Simulation summary

compound & space group & system & method & remark & result \\
\hline
monoclinic CsNa$_{2}$Be$_{6}$(BO$_{3}$)$_{5}$ & C2 & holes & HSE06 with spin–orbit coupling & The holes are so heavy that they may hop rather than move in bands, which the calculation assumes & Seebeck coefficient at 600 K (doping 1e+18 per cm³) 812 μV/K; Seebeck coefficient at 600 K (doping 1e+19 per cm³) 613 μV/K; Seebeck coefficient at 600 K (doping 1e+20 per cm³) 415 μV/K; Seebeck coefficient at 600 K (doping 1e+21 per cm³) 220 μV/K \\
In4SnS8 & R3m & holes & r2SCAN with spin–orbit coupling & The undoped crystal's own electrons and holes change the coefficient by 10 μV/K or more up to 10¹⁸ per cm³ at 600 K and up to 10¹⁹ at 900 K, and the second set's often at heavier doping and lower temperature too. Those values, of which some even have their sign reversed, hang on the gap, and on giving electrons and holes the same relaxation time. r2SCAN usually makes a gap too narrow. HSE06 gives these bands a gap of 1.26 eV & Seebeck coefficient at 600 K (doping 1e+18 per cm³) 704 μV/K; Seebeck coefficient at 600 K (doping 1e+19 per cm³) 597 μV/K; Seebeck coefficient at 600 K (doping 1e+20 per cm³) 400 μV/K; Seebeck coefficient at 600 K (doping 1e+21 per cm³) 203 μV/K \\
AuSiAs & C2 & holes & HSE06 with spin–orbit coupling & - & Seebeck coefficient at 600 K (doping 1e+18 per cm³) 600 μV/K; Seebeck coefficient at 600 K (doping 1e+19 per cm³) 405 μV/K; Seebeck coefficient at 600 K (doping 1e+20 per cm³) 225 μV/K; Seebeck coefficient at 600 K (doping 1e+21 per cm³) 87 μV/K \\
tetragonal Bi$_{2}$OSe$_{2}$ & P4/nmm & n-type conduction & HSE06 with spin–orbit coupling & - & Seebeck coefficient at 600 K (doping 1e+18 per cm³) -350 μV/K; Seebeck coefficient at 600 K (doping 1e+19 per cm³) -306 μV/K; Seebeck coefficient at 600 K (doping 1e+20 per cm³) -120 μV/K; Seebeck coefficient at 600 K (doping 1e+21 per cm³) -47 μV/K \\
trigonal Sb$_{4}$SiTe$_{7}$ & P$\bar{3}$m1 & holes & r2SCAN with spin–orbit coupling & The undoped crystal's own electrons and holes change the coefficient by 10 μV/K or more up to 10¹⁸ per cm³ at 300 K, up to 10¹⁹ at 600 K and up to 10²⁰ at 900 K, and the second set's often at heavier doping and lower temperature too. Those values hang on the gap, and on giving electrons and holes the same relaxation time. r2SCAN usually makes a gap too narrow. HSE06 gives these bands a gap of 0.08 eV & Seebeck coefficient at 600 K (doping 1e+19 per cm³) 168 μV/K; Seebeck coefficient at 600 K (doping 1e+20 per cm³) 172 μV/K \\
InAlSe2 & I4/mcm & electrons & r2SCAN with spin–orbit coupling & The undoped crystal's own electrons and holes change the coefficient by 10 μV/K or more up to 10²⁰ per cm³ at 300 K, up to 10²⁰ at 600 K and up to 10²⁰ at 900 K, and the second set's often at heavier doping and lower temperature too. Those values, of which some even have their sign reversed, hang on the overlap, and on giving electrons and holes the same relaxation time. r2SCAN can close a real gap. HSE06 gives these bands no gap & Seebeck coefficient at 600 K (doping 1e+18 per cm³) 0 μV/K; Seebeck coefficient at 600 K (doping 1e+19 per cm³) -1 μV/K; Seebeck coefficient at 600 K (doping 1e+20 per cm³) -9 μV/K; Seebeck coefficient at 600 K (doping 1e+21 per cm³) -13 μV/K \\
tetragonal Ca$_{3}$W$_{2}$N$_{6}$ & I4/mmm & n-type conduction & r2SCAN with spin–orbit coupling & The undoped crystal's own electrons and holes change the coefficient by 10 μV/K or more up to 10²⁰ per cm³ at 300 K, up to 10²¹ at 600 K and up to 10²¹ at 900 K, and the second set's often at heavier doping and lower temperature too. Those values, of which some even have their sign reversed, hang on the overlap, and on giving electrons and holes the same relaxation time. r2SCAN can close a real gap. HSE06 gives these bands no gap & Seebeck coefficient at 600 K (doping 1e+18 per cm³) 5 μV/K; Seebeck coefficient at 600 K (doping 1e+19 per cm³) 5 μV/K; Seebeck coefficient at 600 K (doping 1e+20 per cm³) 4 μV/K; Seebeck coefficient at 600 K (doping 1e+21 per cm³) -5 μV/K \\
tetragonal Ga$_{2}$Te$_{5}$ & I4/m & n-type conduction & HSE06 with spin–orbit coupling & - & Seebeck coefficient at 600 K (doping 1e+18 per cm³) -571 μV/K; Seebeck coefficient at 600 K (doping 1e+19 per cm³) -376 μV/K; Seebeck coefficient at 600 K (doping 1e+20 per cm³) -201 μV/K; Seebeck coefficient at 600 K (doping 1e+21 per cm³) -92 μV/K \\